crystal & space group & method & result \\
\hline
hexagonal TiPdAs & No. 189 & PBEsol & cell volume V (Z = 3) 137.9 Å³ \\
hexagonal K$_{2}$CdZnAs$_{2}$ & No. 187 & LDA & unit-cell volume 158.5 Å³; number of formula units Z 1 \\
rhombohedral AlBNAs & No. 160 & PBEsol & conventional cell volume (hexagonal axes, Z = 6) 301.1 Å³ \\
tetragonal lithium indium ditelluride & No. 115 & r2SCAN+rVV10 & unit cell volume 129.8 Å³; number of atoms in the cell 4 \\
rhombohedral LuScCS & No. 160 & PET-OMat-S (machine-learned potential) & unit cell volume (hexagonal axes) 197.2 Å³; number of formula units Z 3 \\
Fr2BrCl & R-3m & r2SCAN+rVV10 & volume of the unit cell (hexagonal axes) 563.5 Å³; number of atoms in the cell 12 \\
SbSiTe3 & R-3 & r2SCAN & unit cell volume (hexagonal axes) 1024 Å³; number of formula units Z 6; volume per atom 34.15 Å³ \\
monoclinic CaMgCuAl & No. 12 & r2SCAN & cell volume 339.7 Å³; number of atoms in the cell 16 \\
rhombohedral Al$_{7}$PN$_{2}$Sb$_{4}$ & No. 160 & PET-OMAD-S (machine-learned potential) & volume of the conventional unit cell (hexagonal axes) 914.0 Å³; number of formula units Z 3; volume per atom 21.76 Å³ \\
orthorhombic digallium pentatelluride & No. 36 & PET-OMAD-S+D3(BJ) (machine-learned potential) & volume of the conventional unit cell 795.9 Å³; number of formula units Z 4 \\
monoclinic VSi$_{2}$C$_{3}$ & No. 8 & r2SCAN & unit-cell volume (24 atoms) 260.3 Å³ \\
CsTi21AlSn6Bi4 & Amm2 & r2SCAN+rVV10 & volume of the unit cell 1395 Å³; number of formula units Z 2; volume per atom 21.13 Å³ \\
orthorhombic NbW$_{2}$Mo$_{3}$ & No. 35 & PET-OMat-S (machine-learned potential) & unit cell volume 195.5 Å³; number of formula units Z 2 \\
monoclinic Cs$_{3}$RbAuI$_{2}$Cl & No. 6 & PBEsol & conventional cell volume (Z = 1) 379.1 Å³; volume per atom 47.39 Å³ \\
CaCo2Si2 & I4/mmm & r2SCAN & cell volume (Z = 2) 147.7 Å³ \\
MnFeNi6 & P4/mmm & LDA & cell volume 82.66 Å³; number of atoms in the cell 8 \\
ScCrOSe2 & Pnma & r2SCAN & volume of the conventional unit cell 347.2 Å³; number of formula units Z 4 \\
monoclinic Ce$_{4}$Mn$_{4}$O$_{11}$ & No. 6 & r2SCAN+U & conventional cell volume (Z = 1) 249.7 Å³ \\
monoclinic Y$_{5}$Rh$_{2}$O$_{12}$ & No. 12 & PBEsol & cell volume V 488.5 Å³; number of formula units Z 2 \\
tetragonal Ba$_{2}$IrH$_{4}$ & No. 139 & r2SCAN & volume of the conventional unit cell (Z = 2) 251.4 Å³ \\
monoclinic Hf$_{2}$GeO$_{6}$ & No. 5 & PBE & conventional cell volume 228.2 Å³; number of formula units Z 2; volume per atom 12.68 Å³ \\
NaBe2(BO3)F2 & P21 & r2SCAN & cell volume 182.5 Å³; number of atoms in the cell 18 \\
Mo6CdB6 & I-4m2 & r2SCAN & volume of the unit cell 578.2 Å³; number of atoms in the cell 52 \\
LiCu3TiTe4 & P-43m & r2SCAN+SOC & unit cell volume 225.5 Å³; number of atoms in the cell 9 \\